DFT results

Crystal; Space group; System; Method; Remark; Result
lanthanum manganese iron sulfide (La3MnFeS7); P6_3; -; DFT (r2SCAN); -; "V_zz at the La nucleus 10.5 ×10²¹ V/m²; EFG asymmetry parameter η at the La site 0.72; size of the La NMR quadrupolar coupling C_Q 52.5 MHz; highest pure quadrupole resonance frequency of lanthanum 10.6 MHz; V_zz at the Mn nucleus -0.54 ×10²¹ V/m²; EFG asymmetry parameter η at the Mn site 0.00"
barium chromium uranium sulfide (Ba4Cr2US9); P321; (10-11) surface, BaS-terminated, with BaS and Cr beneath, from the bulk band edges; r2SCAN+rVV10; -; surface ionisation energy 4.3 eV
scandium hafnium niobium oxide (Sc2HfNbO); P4/mmm; -; DFT (r2SCAN); -; (ρλ)_max (worst transport axis) 16.7 ×10⁻¹⁶ Ω m²
NbW2S4Te2; Cm; under an applied pressure of 3 GPa; HSE06+D3(BJ); -; volume per atom 18 Å^3/atom
Na2Au intermetallic; I4/mcm; -; r2SCAN, harmonic; -; "r²SCAN maximum phonon frequency ω_max 190 cm^-1; lowest wavenumber of the cell-doubling phonons calculated with r2SCAN (negative if imaginary) 23 cm^-1; r2SCAN ratio of the top to the bottom of the first phonon gap (1 if gapless) 1; square root of the one-axis MSD of gold atoms at 0 K calculated with the r²SCAN functional 0.03981 Å; Au phonon band center from r2SCAN 66 cm^-1; Au-sublattice mean force constant at the r2SCAN level 62 N/m"
gold chromium telluride (AuCrTe2); R-3m; -; r2SCAN+rVV10; -; "B/G ratio 3.54; speed of sound (longitudinal) 3.18 km/s; shear-wave speed c_s 1.44 km/s; mean sound speed 1.62 km/s; Θ_D 160 K; κ_ph,min 0.37 W/m-K"
SnNSe; P21/c; -; DFT (r2SCAN); -; non-SOC r2SCAN band gap 1.25 eV
potassium silver carbide (KAgC2); P4/mmm; -; PBE0; -; frequency of the lowest Γ-point optical mode (negative values denote imaginary frequencies) 66.69 cm^-1
Rb2Mn(HPO4)(H2PO4)F2; P2_1; -; r2SCAN+U; -; "T_C 5.2 K; molecular-field ordering temperature 12 K; T_CW 12 K; spin wave (SW) bandwidth W_SW 3.2 meV"
Nb3TeS; P21/m; -; DFT (r2SCAN); -; DOS at the Fermi level 0.57 per eV per atom
terbium gold antimonide (Tb3Au3Sb4); I-43d; -; DFT (r2SCAN); 4f levels left out; "E above hull 0.0 meV atom⁻¹; calculated density 10.63 g/cm³; E_form (SOC) -0.952 eV/atom"
Al2Si2O7; C2/c; interstitial aluminum; r2SCAN with HSE06 band edges; further charges may be stable; "(3+/1+) charge transition level above the VBM 5.19 eV; (3+/1+) charge transition level below the CBM 2.00 eV"
calcium bismuth gallium oxide (CaBiGa2O6); R3; -; hybrid DFT (HSE06); -; calculated bandgap 1.0 eV
calcium rhodium boride (Ca2Rh5B4); Fmmm; -; DFT (r2SCAN); -; "average linear thermal expansion coefficient at 1000 K 9.9 ×10⁻⁶ K⁻¹; average linear thermal expansion coefficient at 1300 K 10.0 ×10⁻⁶ K⁻¹"
Ti4Ag3 intermetallic; I4/mmm; -; GAM; -; E_f 0.0 eV/atom
strontium yttrium scandium telluride (SrYScTe4); P2/m; free carriers (electrons); HSE06 + SOC; -; "Seebeck coefficient α for a doping density of 1e+18/cm³ at 300 K -438 μV/K; Seebeck coefficient α for a doping density of 1e+19/cm³ at 300 K -247 μV/K; Seebeck coefficient α for a doping density of 1e+20/cm³ at 300 K -104 μV/K; Seebeck coefficient α for a doping density of 1e+21/cm³ at 300 K -37 μV/K"
L12 FePt3; -; arsenic substituting for platinum, 1 out of 24; DFT (r2SCAN); not the ground state; "lattice parameter along the a axis 3.893 Å; average distance from the dopant site to its 12 nearest neighbors 2.761 Å; change in average atomic volume 0.266 %"
potassium gold tantalum sulfide (K2AuTaS4); Fddd; -; r2SCAN+rVV10; "has imaginary modes; without LO-TO splitting"; highest Γ-point phonon frequency 430 cm^-1
barium bismuth oxide (Ba3Bi2O7); I4/mmm; -; DFT (r2SCAN); -; "absorption cross section per unit volume of a small sphere in water from 400 to 700 nm 3.3 μm²/μm³; absorption cross section per unit volume of a small sphere in water from 700 to 1350 nm 28 μm²/μm³"
potassium gold chloride (KAuCl4); P2_1/c; hole carriers; r2SCAN + SOC; "The undoped crystal's own electrons and holes change the coefficient by 10 μV/K or more up to 10¹⁸ per cm³ at 900 K, and the second set's often at heavier doping and lower temperature too. Those values hang on the gap, and on giving electrons and holes the same relaxation time. r2SCAN usually makes a gap too narrow. HSE06 gives these bands a gap of 2.59 eV; The holes are so heavy that they may hop rather than move in bands, which the calculation assumes"; "Seebeck coefficient α for a doping density of 1e+18/cm³ at 600 K 733 μV/K; Seebeck coefficient α for a doping density of 1e+19/cm³ at 600 K 535 μV/K; Seebeck coefficient α for a doping density of 1e+20/cm³ at 600 K 336 μV/K; Seebeck coefficient α for a doping density of 1e+21/cm³ at 600 K 141 μV/K"
Li4Gd3Pb4; Immm; -; DFT (r2SCAN); -; calculated bandgap 0.0 eV
SrPd4Pt intermetallic; Cmmm; -; DFT (r2SCAN); -; "CIE L* 82; a* coordinate in CIELAB color space 0.00; b* (CIELAB color) 2; C* (CIELAB color) 2"
Ba2PdBi5 intermetallic; I4mm; -; r2SCAN+rVV10; -; "6p orbital population per Bi atom (occupied states) 3.6; mean energy of the filled bismuth 6p states measured from the Fermi level -2.34 eV"
lanthanum platinum germanide (La2PtGe); P2_1/m; (11-2) surface; DFT (r2SCAN); -; WF 3.2 eV